{"compound": "orthorhombic Mg5Ni2Y", "space_group": "Immm, no. 71", "method": "r²SCAN", "energy above hull [meV/atom]": 68, "cohesive energy [eV/atom]": 2.84, "states at Fermi level [per eV per atom]": 0.54, "unenhanced Sommerfeld coefficient [mJ/(mol K²)]": 10.24, "density [g/cm³]": 3.45}
{"compound": "Sr4CuRu3O12", "space_group": "I4/mmm", "method": "r2SCAN+U", "energy above hull [meV/atom]": 34, "states at Fermi level [per eV per atom]": 0.06, "unenhanced Sommerfeld coefficient [mJ/(mol K²)]": 2.8, "density [g/cm³]": 6.18}